Computed values

| Compound | Symmetry | System | observed | Method | Remark | Result |
|---|---|---|---|---|---|---|
| Mg2AlTaN4 | Pmn21 | - | - | r2SCAN | - | mean Mg on-site force constant 174 N/m; mean Al on-site force constant 304 N/m; mean Ta on-site force constant 650 N/m; mean N on-site force constant 293 N/m |
| orthorhombic Zr-Co-Au compound ZrCoAu | Cmcm, no. 63 | - | - | r2SCAN | - | density of states at the Fermi level with spin-orbit coupling 0.43 per eV per atom |
| tetragonal La-Zn-Ga compound La2ZnGa | P4/mmm, no. 123 | - | - | r2SCAN | - | single-crystal elastic constant C11 72.6 GPa; single-crystal elastic constant C12 36.7 GPa; single-crystal elastic constant C13 40.1 GPa; single-crystal elastic constant C33 75.9 GPa; single-crystal elastic constant C44 31.8 GPa; single-crystal elastic constant C66 35.5 GPa |
| triclinic Co2Ir2Sb4TeSe3 | P1, no. 1 | - | - | r2SCAN | - | cell volume per atom 19.7 Å^3/atom |
| rhombohedral Sc8CP3Se4 | R-3m, no. 166 | - | - | r2SCAN | - | DOS at the Fermi level 0.36 per eV per atom |
| rhombohedral Sb6O8S | R-3, no. 148 | - | - | HSE06 | - | net magnetic moment μ 0.00 μ_B/atom |
| tetragonal La-Al-Sn compound La5AlSn2 | I4/mcm, no. 140 | - | - | r2SCAN | - | La 5d PDOS at EF (states/eV/La atom) 0.88; La 4f PDOS at EF (states/eV/La atom) 0.077; Al 3p PDOS at EF (states/eV/Al atom) 0.41; Sn 5s PDOS at EF (states/eV/Sn atom) 0.016; Sn 5p PDOS at EF (states/eV/Sn atom) 0.12 |
| chalcopyrite CuGaS2 | I-42d | Mg on Cu's site, in the growth that favours it most | - | r2SCAN with HSE06 band edges | further charges may be stable | defect formation energy E^f for a mid-gap Fermi level 0.56 eV |
| Mg3CdSn2O6 | P4mm | - | - | rev-vdW-DF2 | doubtful: the gap is so narrow that the bands may be crossed or inverted | calculated electronic band gap 0.02 eV |
| orthorhombic tin sulfide SnS | Ama2, no. 40 | - | SnS (gamma): bulk modulus = 86 GPa | r2SCAN+rVV10 | - | bulk modulus B 25 GPa |
| hexagonal Mo2GeN | P63/mmc, no. 194 | - | - | HSE06 | - | calculated electronic band gap 0.00 eV |
| RuO2/Ga2AsSb(001) Schottky contact | - | - | - | r2SCAN with HSE06 band edges | this method failed a lab check: a barrier's change between two contacts on one III–V crystal; this method failed a lab check: a barrier's change between two nitrides or other such compounds on Si or Ge | n-type Schottky barrier 0.285 eV; p-type Schottky barrier 0.126 eV |
| hexagonal Mn-Fe-Ga compound MnFe6Ga (10-11) | P-6m2, no. 187 | terminated by MnFe over FeGa | - | r2SCAN | - | work function φ 4.06 eV |
| monoclinic C6H6ClNO2 | P21/m, no. 11 | - | - | r2SCAN+rVV10 | - | E(VB) − E(VB−1) 0.00 eV |
| SiSe2 | P21/c | - | - | r2SCAN+rVV10 and r2SCAN | - | conduction-band Fröhlich electron–phonon coupling constant 0.499; binding energy of the electron polaron 23 meV; electron polaron effective mass 0.67 m_e; hole Fröhlich coupling constant 0.714; hole-polaron binding energy Eb 33 meV; hole effective mass including the polaron correction 1.4 m_e |
| hexagonal ordered Hf0.75Ti0.25 | P63/mmc, no. 194 | - | - | r2SCAN | - | imaginary part of the interband dielectric function at 0.5 eV 19; imaginary part of the interband dielectric function at 0.75 eV 35; imaginary part of the interband dielectric function at 1 eV 44; imaginary part of the interband dielectric function at 1.25 eV 31; imaginary part of the interband dielectric function at 1.5 eV 29; imaginary part of the interband dielectric function at 2 eV 26 |
| trigonal titanium tin oxide Ti6Sn2O | P-3m1, no. 164 | - | - | r2SCAN | - | spin polarization of the current (negative for minority spin) 0.00 %; ħω_p (minimum over directions) 1.78 eV; maximum plasma frequency over all directions 2.40 eV; ρλ 24.0 10⁻¹⁶ Ω m²; resistivity–mean free path product along the most favorable axis 16.5 10⁻¹⁶ Ω m²; ρλ along the worst axis 31.0 10⁻¹⁶ Ω m² |
| orthorhombic cesium beryllium vanadium oxide CsBeVO4 | Pnma, no. 62 | - | - | r2SCAN | - | ΔEf -2.69 eV per atom |
| tetragonal Mg-W-Ir compound Mg3WIr4 | P4/mmm, no. 123 | - | - | r2SCAN | - | mean Bader atomic volume of magnesium 4.7 Å³; mean Bader atomic volume of tungsten 13.1 Å³; mean Bader atomic volume of iridium 22.7 Å³ |
| monoclinic AgGeSiP3 | Cm, no. 8 | - | - | r2SCAN + SOC | The undoped crystal's own electrons and holes change the coefficient by 10 μV/K or more up to 10²⁰ per cm³ at 300 K, up to 10²⁰ at 600 K and up to 10²⁰ at 900 K, and the second set's often at heavier doping and lower temperature too. Those values, of which some even have their sign reversed, hang on the overlap, and on giving electrons and holes the same relaxation time. r2SCAN can close a real gap. HSE06 gives these bands a gap of 0.31 eV | 300 K thermoelectric power (TEP) without doping -34 uV/K; 600 K thermoelectric power (TEP) without doping -51 uV/K; 900 K thermoelectric power (TEP) without doping -60 uV/K |
| CuAg2ZnGa | Imm2 | - | - | r2SCAN | - | worst-axis ρ0λ 12.0 ×10⁻¹⁶ Ω m² |
| FeNi4Ru | P-1 | - | - | r2SCAN | - | Fe 3d PDOS at EF (states/eV/Fe atom) 0.57; Ni 3d PDOS at EF (states/eV/Ni atom) 0.81; Ru 4d PDOS at EF (states/eV/Ru atom) 1.25 |
| orthorhombic Al8SiO14 | Pmc21, no. 26 | - | - | r2SCAN | signs depend on the cell's orientation | r51 -0.15 pm/V; r23 -0.09 pm/V; r42 0.09 pm/V; r13 -0.06 pm/V |
| monoclinic TlBrF2 | C2/m, no. 12 | - | - | r2SCAN+rVV10 | - | energy above the convex hull 58 meV/atom; cohesion energy 2.91 eV per atom; crystallographic density Dx 6.38 g/cm³; ΔEf with SOC -1.484 eV per atom |